Computed values

## α-BaB2O4, hole-type charge carriers
HSE06 with spin–orbit coupling results
Seebeck coefficient at 600 K and a carrier concentration of 1e+18 cm⁻³: 749 μV K⁻¹
Seebeck coefficient at 600 K and a carrier concentration of 1e+19 cm⁻³: 551 μV K⁻¹
Seebeck coefficient at 600 K and a carrier concentration of 1e+20 cm⁻³: 352 μV K⁻¹
Seebeck coefficient at 600 K and a carrier concentration of 1e+21 cm⁻³: 148 μV K⁻¹

## orthorhombic SnGeO4 in #65, free carriers (electrons)
HSE06 with spin–orbit coupling results
Seebeck coefficient at 600 K and a carrier concentration of 1e+18 cm⁻³: -400 μV K⁻¹
Seebeck coefficient at 600 K and a carrier concentration of 1e+19 cm⁻³: -210 μV K⁻¹
Seebeck coefficient at 600 K and a carrier concentration of 1e+20 cm⁻³: -68 μV K⁻¹

## monoclinic BiInAl2S6 in #15, hole-type charge carriers
HSE06 with spin–orbit coupling results
Seebeck coefficient at 600 K and a carrier concentration of 1e+18 cm⁻³: 603 μV K⁻¹
Seebeck coefficient at 600 K and a carrier concentration of 1e+19 cm⁻³: 405 μV K⁻¹
Seebeck coefficient at 600 K and a carrier concentration of 1e+20 cm⁻³: 215 μV K⁻¹
Seebeck coefficient at 600 K and a carrier concentration of 1e+21 cm⁻³: 62 μV K⁻¹

## cubic InGa7As8 in #216, free carriers (electrons)
HSE06 with spin–orbit coupling results
Seebeck coefficient at 600 K and a carrier concentration of 1e+18 cm⁻³: -237 μV K⁻¹
Seebeck coefficient at 600 K and a carrier concentration of 1e+19 cm⁻³: -91 μV K⁻¹

## orthorhombic Y2Ru3Ge5 in #72, free carriers (electrons)
r2SCAN with spin–orbit coupling results
remark: The undoped crystal's own electrons and holes change the coefficient by 10 μV/K or more up to 10²¹ per cm³ at 300 K, up to 10²¹ at 600 K and up to 10²¹ at 900 K, and the second set's often at heavier doping and lower temperature too. Those values, of which some even have their sign reversed, hang on the overlap, and on giving electrons and holes the same relaxation time. HSE06 gives these bands no gap
Seebeck coefficient at 600 K and a carrier concentration of 1e+18 cm⁻³: 9 μV K⁻¹
Seebeck coefficient at 600 K and a carrier concentration of 1e+19 cm⁻³: 9 μV K⁻¹
Seebeck coefficient at 600 K and a carrier concentration of 1e+20 cm⁻³: 4 μV K⁻¹
Seebeck coefficient at 600 K and a carrier concentration of 1e+21 cm⁻³: -16 μV K⁻¹

## tetragonal MgZnTe2 in #122, hole-type charge carriers
r2SCAN with spin–orbit coupling results
Seebeck coefficient at 600 K and a carrier concentration of 1e+18 cm⁻³: 598 μV K⁻¹
Seebeck coefficient at 600 K and a carrier concentration of 1e+19 cm⁻³: 400 μV K⁻¹
Seebeck coefficient at 600 K and a carrier concentration of 1e+20 cm⁻³: 212 μV K⁻¹
Seebeck coefficient at 600 K and a carrier concentration of 1e+21 cm⁻³: 76 μV K⁻¹

## monoclinic Pt(SO4)2 in #12, free carriers (electrons)
HSE06 with spin–orbit coupling results
Seebeck coefficient at 600 K and a carrier concentration of 1e+18 cm⁻³: -736 μV K⁻¹
Seebeck coefficient at 600 K and a carrier concentration of 1e+19 cm⁻³: -538 μV K⁻¹
Seebeck coefficient at 600 K and a carrier concentration of 1e+20 cm⁻³: -341 μV K⁻¹
Seebeck coefficient at 600 K and a carrier concentration of 1e+21 cm⁻³: -155 μV K⁻¹

## ScSbSe3 in R3m, electrons
r2SCAN with spin–orbit coupling results
remark: The undoped crystal's own electrons and holes change the coefficient by 10 μV/K or more up to 10¹⁸ per cm³ at 900 K, and the second set's often at heavier doping and lower temperature too. Those values hang on the gap, and on giving electrons and holes the same relaxation time. r2SCAN usually makes a gap too narrow. HSE06 gives these bands a gap of 0.98 eV
Seebeck coefficient at 600 K and a carrier concentration of 1e+18 cm⁻³: -558 μV K⁻¹
Seebeck coefficient at 600 K and a carrier concentration of 1e+19 cm⁻³: -363 μV K⁻¹
Seebeck coefficient at 600 K and a carrier concentration of 1e+20 cm⁻³: -193 μV K⁻¹
Seebeck coefficient at 600 K and a carrier concentration of 1e+21 cm⁻³: -107 μV K⁻¹

## monoclinic HgCdSe2 in #8, free carriers (electrons)
r2SCAN with spin–orbit coupling results
remark: The undoped crystal's own electrons and holes change the coefficient by 10 μV/K or more up to 10¹⁸ per cm³ at 600 K and up to 10¹⁹ at 900 K, and the second set's often at heavier doping and lower temperature too. Those values hang on the gap, and on giving electrons and holes the same relaxation time. r2SCAN usually makes a gap too narrow. HSE06 gives these bands a gap of 0.54 eV
Seebeck coefficient at 600 K and a carrier concentration of 1e+18 cm⁻³: -107 μV K⁻¹
Seebeck coefficient at 600 K and a carrier concentration of 1e+19 cm⁻³: -79 μV K⁻¹

## orthorhombic BiCuSnS4 in #74, hole-type charge carriers
r2SCAN with spin–orbit coupling results
remark: The undoped crystal's own electrons and holes change the coefficient by 10 μV/K or more up to 10²⁰ per cm³ at 300 K, up to 10²⁰ at 600 K and up to 10²¹ at 900 K, and the second set's often at heavier doping and lower temperature too. Those values, of which some even have their sign reversed, hang on the overlap, and on giving electrons and holes the same relaxation time. r2SCAN can close a real gap. HSE06 gives these bands a gap of 0.29 eV
Seebeck coefficient at 600 K and a carrier concentration of 1e+18 cm⁻³: -35 μV K⁻¹
Seebeck coefficient at 600 K and a carrier concentration of 1e+19 cm⁻³: -27 μV K⁻¹
Seebeck coefficient at 600 K and a carrier concentration of 1e+20 cm⁻³: 48 μV K⁻¹
Seebeck coefficient at 600 K and a carrier concentration of 1e+21 cm⁻³: 106 μV K⁻¹

## hexagonal CaHgSn in #186, hole-type charge carriers
r2SCAN with spin–orbit coupling results
remark: The undoped crystal's own electrons and holes change the coefficient by 10 μV/K or more up to 10²⁰ per cm³ at 300 K, up to 10²⁰ at 600 K and up to 10²⁰ at 900 K, and the second set's often at heavier doping and lower temperature too. Those values, of which some even have their sign reversed, hang on the overlap, and on giving electrons and holes the same relaxation time. r2SCAN can close a real gap. HSE06 gives these bands no gap
Seebeck coefficient at 600 K and a carrier concentration of 1e+18 cm⁻³: -57 μV K⁻¹
Seebeck coefficient at 600 K and a carrier concentration of 1e+19 cm⁻³: -56 μV K⁻¹
Seebeck coefficient at 600 K and a carrier concentration of 1e+20 cm⁻³: -41 μV K⁻¹
Seebeck coefficient at 600 K and a carrier concentration of 1e+21 cm⁻³: 30 μV K⁻¹

## monoclinic MgZn3S4 in #6, free carriers (electrons)
r2SCAN with spin–orbit coupling results
Seebeck coefficient at 600 K and a carrier concentration of 1e+18 cm⁻³: -389 μV K⁻¹
Seebeck coefficient at 600 K and a carrier concentration of 1e+19 cm⁻³: -200 μV K⁻¹
Seebeck coefficient at 600 K and a carrier concentration of 1e+20 cm⁻³: -65 μV K⁻¹

## monoclinic CaBi2O4 in #12, hole-type charge carriers
HSE06 with spin–orbit coupling results
Seebeck coefficient at 600 K and a carrier concentration of 1e+18 cm⁻³: 779 μV K⁻¹
Seebeck coefficient at 600 K and a carrier concentration of 1e+19 cm⁻³: 580 μV K⁻¹
Seebeck coefficient at 600 K and a carrier concentration of 1e+20 cm⁻³: 383 μV K⁻¹
Seebeck coefficient at 600 K and a carrier concentration of 1e+21 cm⁻³: 192 μV K⁻¹

## hexagonal YAl3C3 in #194, free carriers (electrons)
HSE06 with spin–orbit coupling results
Seebeck coefficient at 600 K and a carrier concentration of 1e+18 cm⁻³: -545 μV K⁻¹
Seebeck coefficient at 600 K and a carrier concentration of 1e+19 cm⁻³: -366 μV K⁻¹
Seebeck coefficient at 600 K and a carrier concentration of 1e+20 cm⁻³: -181 μV K⁻¹
Seebeck coefficient at 600 K and a carrier concentration of 1e+21 cm⁻³: -59 μV K⁻¹

## tetragonal Sc2Rh5AlB2 in #127, hole-type charge carriers
r2SCAN with spin–orbit coupling results
remark: The undoped crystal's own electrons and holes change the coefficient by 10 μV/K or more up to 10²¹ per cm³ at 300 K, up to 10²¹ at 600 K and up to 10²¹ at 900 K, and the second set's often at heavier doping and lower temperature too. Those values hang on the overlap, and on giving electrons and holes the same relaxation time. r2SCAN can close a real gap. HSE06 gives these bands no gap
Seebeck coefficient at 600 K and a carrier concentration of 1e+18 cm⁻³: 34 μV K⁻¹
Seebeck coefficient at 600 K and a carrier concentration of 1e+19 cm⁻³: 34 μV K⁻¹
Seebeck coefficient at 600 K and a carrier concentration of 1e+20 cm⁻³: 34 μV K⁻¹
Seebeck coefficient at 600 K and a carrier concentration of 1e+21 cm⁻³: 31 μV K⁻¹

## rhombohedral Bi3Mg2Sb3O14 in #166, hole-type charge carriers
HSE06 with spin–orbit coupling results
Seebeck coefficient at 600 K and a carrier concentration of 1e+18 cm⁻³: 777 μV K⁻¹
Seebeck coefficient at 600 K and a carrier concentration of 1e+19 cm⁻³: 579 μV K⁻¹
Seebeck coefficient at 600 K and a carrier concentration of 1e+20 cm⁻³: 380 μV K⁻¹
Seebeck coefficient at 600 K and a carrier concentration of 1e+21 cm⁻³: 180 μV K⁻¹

## Sc6TeO12 in R-3, holes
r2SCAN with spin–orbit coupling results
Seebeck coefficient at 600 K and a carrier concentration of 1e+18 cm⁻³: 840 μV K⁻¹
Seebeck coefficient at 600 K and a carrier concentration of 1e+19 cm⁻³: 641 μV K⁻¹
Seebeck coefficient at 600 K and a carrier concentration of 1e+20 cm⁻³: 443 μV K⁻¹
Seebeck coefficient at 600 K and a carrier concentration of 1e+21 cm⁻³: 246 μV K⁻¹

## rhombohedral Ge3As2Se6 in #166, hole-type charge carriers
HSE06 with spin–orbit coupling results
Seebeck coefficient at 600 K and a carrier concentration of 1e+18 cm⁻³: 344 μV K⁻¹
Seebeck coefficient at 600 K and a carrier concentration of 1e+19 cm⁻³: 338 μV K⁻¹
Seebeck coefficient at 600 K and a carrier concentration of 1e+20 cm⁻³: 158 μV K⁻¹

## cubic Sr2AgBi in #225, hole-type charge carriers
r2SCAN with spin–orbit coupling results
remark: The undoped crystal's own electrons and holes change the coefficient by 10 μV/K or more up to 10¹⁹ per cm³ at 300 K, up to 10²⁰ at 600 K and up to 10²⁰ at 900 K, and the second set's often at heavier doping and lower temperature too. Those values, of which some even have their sign reversed, hang on the gap, and on giving electrons and holes the same relaxation time. r2SCAN usually makes a gap too narrow. HSE06 gives these bands a gap of 0.04 eV
Seebeck coefficient at 600 K and a carrier concentration of 1e+18 cm⁻³: -28 μV K⁻¹
Seebeck coefficient at 600 K and a carrier concentration of 1e+19 cm⁻³: 8 μV K⁻¹
Seebeck coefficient at 600 K and a carrier concentration of 1e+20 cm⁻³: 123 μV K⁻¹
Seebeck coefficient at 600 K and a carrier concentration of 1e+21 cm⁻³: 68 μV K⁻¹

## TlErSe2 in R-3m, electrons
r2SCAN with spin–orbit coupling results
Seebeck coefficient at 600 K and a carrier concentration of 1e+18 cm⁻³: -706 μV K⁻¹
Seebeck coefficient at 600 K and a carrier concentration of 1e+19 cm⁻³: -508 μV K⁻¹
Seebeck coefficient at 600 K and a carrier concentration of 1e+20 cm⁻³: -311 μV K⁻¹
Seebeck coefficient at 600 K and a carrier concentration of 1e+21 cm⁻³: -137 μV K⁻¹

## KAs4O6Cl in P6/mmm, holes
HSE06 with spin–orbit coupling results
Seebeck coefficient at 600 K and a carrier concentration of 1e+18 cm⁻³: 755 μV K⁻¹
Seebeck coefficient at 600 K and a carrier concentration of 1e+19 cm⁻³: 556 μV K⁻¹
Seebeck coefficient at 600 K and a carrier concentration of 1e+20 cm⁻³: 358 μV K⁻¹
Seebeck coefficient at 600 K and a carrier concentration of 1e+21 cm⁻³: 162 μV K⁻¹

## orthorhombic RbSc3F10 in #51, free carriers (electrons)
HSE06 with spin–orbit coupling results
Seebeck coefficient at 600 K and a carrier concentration of 1e+18 cm⁻³: -768 μV K⁻¹
Seebeck coefficient at 600 K and a carrier concentration of 1e+19 cm⁻³: -569 μV K⁻¹
Seebeck coefficient at 600 K and a carrier concentration of 1e+20 cm⁻³: -373 μV K⁻¹
Seebeck coefficient at 600 K and a carrier concentration of 1e+21 cm⁻³: -188 μV K⁻¹

## rhombohedral Cs2NaAl3F12 in #166, hole-type charge carriers
r2SCAN with spin–orbit coupling results
remark: The holes are so heavy that they may hop rather than move in bands, which the calculation assumes
Seebeck coefficient at 600 K and a carrier concentration of 1e+18 cm⁻³: 876 μV K⁻¹
Seebeck coefficient at 600 K and a carrier concentration of 1e+19 cm⁻³: 678 μV K⁻¹
Seebeck coefficient at 600 K and a carrier concentration of 1e+20 cm⁻³: 479 μV K⁻¹
Seebeck coefficient at 600 K and a carrier concentration of 1e+21 cm⁻³: 280 μV K⁻¹

## alpha-quartz-type BeF2, hole-type charge carriers
HSE06 with spin–orbit coupling results
remark: The holes are so heavy that they may hop rather than move in bands, which the calculation assumes
Seebeck coefficient at 600 K and a carrier concentration of 1e+18 cm⁻³: 900 μV K⁻¹
Seebeck coefficient at 600 K and a carrier concentration of 1e+19 cm⁻³: 701 μV K⁻¹
Seebeck coefficient at 600 K and a carrier concentration of 1e+20 cm⁻³: 503 μV K⁻¹
Seebeck coefficient at 600 K and a carrier concentration of 1e+21 cm⁻³: 304 μV K⁻¹

## tetragonal SrAg2Si2 in #139, hole-type charge carriers
r2SCAN with spin–orbit coupling results
remark: The undoped crystal's own electrons and holes change the coefficient by 10 μV/K or more up to 10²⁰ per cm³ at 300 K, up to 10²¹ at 600 K and up to 10²¹ at 900 K, and the second set's often at heavier doping and lower temperature too. Those values hang on the overlap, and on giving electrons and holes the same relaxation time. r2SCAN can close a real gap
Seebeck coefficient at 600 K and a carrier concentration of 1e+18 cm⁻³: 0 μV K⁻¹
Seebeck coefficient at 600 K and a carrier concentration of 1e+19 cm⁻³: 0 μV K⁻¹
Seebeck coefficient at 600 K and a carrier concentration of 1e+20 cm⁻³: 0 μV K⁻¹
Seebeck coefficient at 600 K and a carrier concentration of 1e+21 cm⁻³: 0 μV K⁻¹

## tetragonal Cu3PSe4 in #121, hole-type charge carriers
r2SCAN with spin–orbit coupling results
remark: The undoped crystal's own electrons and holes change the coefficient by 10 μV/K or more up to 10¹⁸ per cm³ at 300 K, up to 10¹⁹ at 600 K and up to 10²⁰ at 900 K, and the second set's often at heavier doping and lower temperature too. Those values, of which some even have their sign reversed, hang on the gap, and on giving electrons and holes the same relaxation time. r2SCAN usually makes a gap too narrow. HSE06 gives these bands a gap of 0.89 eV
Seebeck coefficient at 600 K and a carrier concentration of 1e+18 cm⁻³: -11 μV K⁻¹
Seebeck coefficient at 600 K and a carrier concentration of 1e+19 cm⁻³: 199 μV K⁻¹
Seebeck coefficient at 600 K and a carrier concentration of 1e+20 cm⁻³: 276 μV K⁻¹
Seebeck coefficient at 600 K and a carrier concentration of 1e+21 cm⁻³: 126 μV K⁻¹

## monoclinic Ca2P2Se6 in #14, hole-type charge carriers
HSE06 with spin–orbit coupling results
Seebeck coefficient at 600 K and a carrier concentration of 1e+18 cm⁻³: 744 μV K⁻¹
Seebeck coefficient at 600 K and a carrier concentration of 1e+19 cm⁻³: 546 μV K⁻¹
Seebeck coefficient at 600 K and a carrier concentration of 1e+20 cm⁻³: 348 μV K⁻¹
Seebeck coefficient at 600 K and a carrier concentration of 1e+21 cm⁻³: 152 μV K⁻¹

## monoclinic Ca5SeS4 in #12, free carriers (electrons)
HSE06 with spin–orbit coupling results
Seebeck coefficient at 600 K and a carrier concentration of 1e+18 cm⁻³: -584 μV K⁻¹
Seebeck coefficient at 600 K and a carrier concentration of 1e+19 cm⁻³: -387 μV K⁻¹
Seebeck coefficient at 600 K and a carrier concentration of 1e+20 cm⁻³: -198 μV K⁻¹
Seebeck coefficient at 600 K and a carrier concentration of 1e+21 cm⁻³: -62 μV K⁻¹

## MgSiO3 in Pbca, electrons
r2SCAN with spin–orbit coupling results
Seebeck coefficient at 600 K and a carrier concentration of 1e+18 cm⁻³: -480 μV K⁻¹
Seebeck coefficient at 600 K and a carrier concentration of 1e+19 cm⁻³: -285 μV K⁻¹
Seebeck coefficient at 600 K and a carrier concentration of 1e+20 cm⁻³: -113 μV K⁻¹

## rhombohedral NaHoS2 in #166, hole-type charge carriers
HSE06 hybrid DFT results
Seebeck coefficient at 600 K and a carrier concentration of 1e+18 cm⁻³: 701 μV K⁻¹
Seebeck coefficient at 600 K and a carrier concentration of 1e+19 cm⁻³: 503 μV K⁻¹
Seebeck coefficient at 600 K and a carrier concentration of 1e+20 cm⁻³: 310 μV K⁻¹
Seebeck coefficient at 600 K and a carrier concentration of 1e+21 cm⁻³: 143 μV K⁻¹

## triclinic Ba2(C3O3N3)(OCN) in #2, hole-type charge carriers
r2SCAN with spin–orbit coupling results
remark: The holes are so heavy that they may hop rather than move in bands, which the calculation assumes
Seebeck coefficient at 600 K and a carrier concentration of 1e+18 cm⁻³: 798 μV K⁻¹
Seebeck coefficient at 600 K and a carrier concentration of 1e+19 cm⁻³: 600 μV K⁻¹
Seebeck coefficient at 600 K and a carrier concentration of 1e+20 cm⁻³: 401 μV K⁻¹
Seebeck coefficient at 600 K and a carrier concentration of 1e+21 cm⁻³: 202 μV K⁻¹

## PtAu2F6 in P21/c, electrons
r2SCAN with spin–orbit coupling results
remark: The undoped crystal's own electrons and holes change the coefficient by 10 μV/K or more up to 10¹⁹ per cm³ at 600 K and up to 10²⁰ at 900 K, and the second set's often at heavier doping and lower temperature too. Those values, of which some even have their sign reversed, hang on the gap, and on giving electrons and holes the same relaxation time. r2SCAN usually makes a gap too narrow. HSE06 gives these bands a gap of 1.52 eV
Seebeck coefficient at 600 K and a carrier concentration of 1e+18 cm⁻³: -209 μV K⁻¹
Seebeck coefficient at 600 K and a carrier concentration of 1e+19 cm⁻³: -515 μV K⁻¹
Seebeck coefficient at 600 K and a carrier concentration of 1e+20 cm⁻³: -342 μV K⁻¹
Seebeck coefficient at 600 K and a carrier concentration of 1e+21 cm⁻³: -154 μV K⁻¹